DFT results

- Ga2BiS4 (P4/nnc, tetragonal), N-for-S substitution: r2SCAN with HSE06 band edges free-to-bound emission linewidth at 300 K (electron capture in charge state 0) 0.46 eV
- C17H7BrMnNO4 (P-1): r2SCAN+rVV10 average atomic basin volume of nitrogen from Bader analysis 11.8 Å^3, average atomic basin volume of hydrogen from Bader analysis 6.7 Å^3, average atomic basin volume of manganese from Bader analysis 8.0 Å^3, average atomic basin volume of carbon from Bader analysis 10.3 Å^3, average atomic basin volume of oxygen from Bader analysis 19.6 Å^3, average atomic basin volume of bromine from Bader analysis 34.7 Å^3
- Cs2AgCmI6 (Fm-3m, cubic): HSE06 calculated bandgap 3.28 eV
- MnCo2Te6 (C2/m, monoclinic): r2SCAN+rVV10 average Co Bader charge 0.13 e, average Mn Bader charge 0.78 e, average Te Bader charge -0.17 e
- ordered SiSe1.5S0.5 (C2, monoclinic): PBEsol bulk modulus B 24 GPa
- RuNiBa2O6 (Fm-3m, cubic): r2SCAN+U (remark: metallic, and in good metals electrons carry most of the heat) B/G 2.02, longitudinal sound velocity vL 5.90 km/s, transverse sound velocity 3.22 km/s, average sound velocity 3.59 km/s, Debye temperature 456 K, minimum phonon thermal conductivity 1.2 W m⁻¹ K⁻¹
- SnIrZr (P-62c, hexagonal): r²SCAN principal component of the electric field gradient at the zirconium site -5.38 ×10²¹ V/m², quadrupole asymmetry parameter for zirconium 0.78, magnitude of e²qQ/h at the Zr site 22.9 MHz, max. NQR freq. (Zr) 6.27 MHz, principal component of the electric field gradient at the tin site 5.42 ×10²¹ V/m², quadrupole asymmetry parameter for tin 0.97
- NiSi2 (Cmce, orthorhombic), (001) surface, outermost layer a half layer of Si, subsurface Si: r²SCAN outward shift δz of outer Si atoms with respect to mid-slab -0.22 Å
- CrNi3Sb4 (P-3m1): r2SCAN + SOC magnetocrystalline anisotropy coefficient -0.31 MJ/m³, E_MCA -0.28 meV per magnetic atom, spin contribution to the magnetization 0.30 T
- AuCdCsTe2 (Cccm, orthorhombic): r2SCANh calculated smallest direct gap 3.03 eV, calculated E_gap with SO coupling 2.48 eV, calculated density 6.19 g/cc, energy relative to competing phases 5 meV/atom
- InBO3 (Pnma, orthorhombic): r²SCAN closest B–O contact distance 1.37 Å, closest In–O contact distance 2.15 Å
- GaBP2 (P-4m2), -1% uniaxial strain along [001]: PBEsol calculated bandgap 0.32 eV
- CoTiGe (P-62m, hexagonal), +3.6% (0001) biaxial strain, out-of-plane dimension fixed: WC calculated bandgap 0.00 eV
- C13H7Cl3O3 (P-1, triclinic): r2SCAN+rVV10 second-order elastic constant C11 23.4 GPa, second-order elastic constant C12 8.7 GPa, second-order elastic constant C13 7.1 GPa, second-order elastic constant C22 17.1 GPa, second-order elastic constant C23 12.3 GPa, second-order elastic constant C33 33.8 GPa
- Zr3RuZn2 (P-3m1): r²SCAN unscreened free-electron (Drude) plasma energy 2.12 eV, lowest principal unscreened plasma frequency 1.83 eV, lowest plasmon energy 16.38 eV, localized surface plasmon resonance quality factor −ε1/ε2 at 633 nm 0.07, percentage of solar radiation absorbed by an opaque slab 42 %, daylight transmission at 10 nm thickness 22 %
- HfS2 (R-3m, rhombohedral): r2SCAN+rVV10 V/N 24.5 Å³ per atom
- C4H4N6O7 (P-1, triclinic): r2SCAN+rVV10 average C Bader charge 0.53 e, average H Bader charge 0.11 e, average O Bader charge -0.54 e, average N Bader charge 0.20 e
- BaPdI4O12 (P1, triclinic): r²SCAN (remark: signs depend on the cell's orientation) piezoelectric constant e31 0.19 C m⁻², piezoelectric constant e32 0.21 C m⁻², piezoelectric constant e33 1.40 C m⁻², piezoelectric constant e34 -0.45 C m⁻², piezoelectric constant e35 -0.48 C m⁻², piezoelectric constant e36 0.02 C m⁻²
- Cmcm ScSi(111) on I4/mmm NbPd3(101): r2SCAN+rVV10 work of separation W_sep 3.43 J m⁻², shortest film–substrate distance 2.26 Å, contact potential difference Φ(ScSi) − Φ(NbPd3) -0.468 eV
- Mg2Si2P3Bi (C2): r2SCAN+D4 (remark: without LO-TO splitting) top zone-centre optical mode 470 1/cm
- In2CdSiAs4 (I-42m, tetragonal): r2SCAN + SOC (remark: The undoped crystal's own electrons and holes change the coefficient by 10 μV/K or more up to 10¹⁹ per cm³ at 900 K, and the second set's often at heavier doping and lower temperature too. Those values hang on the gap, and on giving electrons and holes the same relaxation time. r2SCAN usually makes a gap too narrow. HSE06 gives these bands a gap of 0.94 eV) undoped electrical conductivity over relaxation time along the a axis at 600 K 0.0099 ×10¹⁸ per Ω m s, undoped electrical conductivity over relaxation time along the a axis at 900 K 0.13 ×10¹⁸ per Ω m s, intrinsic c-axis conductivity normalised by the relaxation time τ at 600 K 0.0097 ×10¹⁸ per Ω m s, intrinsic c-axis conductivity normalised by the relaxation time τ at 900 K 0.13 ×10¹⁸ per Ω m s
- MoSc2CaO6 (P1, triclinic): r2SCAN+U F_vib(50 K) 66 meV/atom, F_vib(100 K) 65 meV/atom, F_vib(200 K) 58 meV/atom, F_vib(298 K) 43 meV/atom, F_vib(600 K) -38 meV/atom, F_vib(1000 K) -201 meV/atom
- Pu2RbBr5 (I4/mcm, tetragonal): r2SCAN+U net magnetization 0.54 T
- jadarite (LiNaHSiB3O8): HSEsol E_f -2.51 eV/atom